Calculated properties

1. InGaAs2(001) [zincblende (100)] with a Rh(100) overlayer: r²SCAN+rVV10 with HSE06 band edges (remark: this method failed a lab check: a barrier's change between two metals on one substrate) electron barrier 0.213 eV, hole barrier 0.346 eV
2. SnSe monolayer in contact with NbSe2: r²SCAN+rVV10 with HSE06 band edges (remark: this method failed a lab check: a barrier's change between two contacts, against spectra) electron barrier 1.57 eV, hole barrier -0.0216 eV
3. Ge(001)/Zr2Pd interface: r²SCAN with HSE06 band edges (remark: this method failed its lab check) electron barrier 0.41 eV, hole barrier 0.24 eV
4. Rh(111)/antifluorite-type Li2O(111) interface: r²SCAN+rVV10 with HSE06 band edges electron barrier 5.02 eV
5. InGaP2(112) [zincblende (110)] with a Ta3AlC2(0001) overlayer: r²SCAN+rVV10 with HSE06 band edges (remark: this method failed a lab check: a barrier's change between two metals on one substrate) electron barrier 0.60 eV, hole barrier 1.18 eV
6. Pm-3m NdCd(111) on P42/mnm ZnF2(101), fit 2: r²SCAN+rVV10 with HSE06 band edges (remark: this method failed a lab check: a barrier's change between two metals on one substrate; 4f levels left out) electron barrier 0.745 eV, hole barrier 5.41 eV
7. P-6m2 WN(0001) on P-3m1 BaMg2Bi2(0001): r²SCAN+rVV10 with HSE06 band edges (remark: this method failed a lab check: a barrier's change between two metals on one substrate) electron barrier 0.13 eV
8. K2PtS2(001) with a V3Sb(110) overlayer, coincidence cell 3: r²SCAN+rVV10 with HSE06 band edges (remark: this method failed a lab check: a barrier's change between two metals on one substrate) electron barrier 0.353 eV, hole barrier 2.05 eV
9. GaN(0001)/Hf5Si3 interface: r²SCAN with HSE06 band edges (remark: this method failed its lab check) electron barrier 1.29 eV, hole barrier 1.86 eV
10. MgF2(101) with a Nb6C5(021) overlayer: r²SCAN+rVV10 with HSE06 band edges (remark: this method failed a lab check: a barrier's change between two metals on one substrate) electron barrier 2.26 eV, hole barrier 7.38 eV
11. GaN(10-10)/Cr interface: r²SCAN with HSE06 band edges (remark: this method failed its lab check) electron barrier 0.87 eV, hole barrier 2.28 eV; vs observed: Cr on GaN: Schottky barrier for electrons 0.53 eV
12. tetragonal BaTiO3(110) with a MgAg(110) overlayer: r²SCAN+rVV10 with HSE06 band edges (remark: this method failed a lab check: a barrier's change between two metals on one substrate) electron barrier 0.04 eV, hole barrier 3.25 eV
13. Cs2O(0001) with a FeCo(110) overlayer: r²SCAN+rVV10 with HSE06 band edges (remark: this method failed a lab check: a barrier's change between two metals on one substrate) electron barrier 1.66 eV, hole barrier 0.61 eV
14. CaMg2N2(10-11) with a ScGe2(010) overlayer, coincidence cell 3: r²SCAN+rVV10 with HSE06 band edges (remark: this method failed a lab check: a barrier's change between two metals on one substrate) electron barrier 2.51 eV, hole barrier 0.792 eV
15. Al3Sc(111)/rhombohedral perovskite-type LaAlO3(10−10) interface: r²SCAN+rVV10 with HSE06 band edges electron barrier 1.22 eV
16. Ge2As2Te5(0001) with a Mo2N(001) overlayer: r²SCAN+rVV10 with HSE06 band edges (remark: this method failed a lab check: a barrier's change between two metals on one substrate) electron barrier -0.04 eV, hole barrier 0.49 eV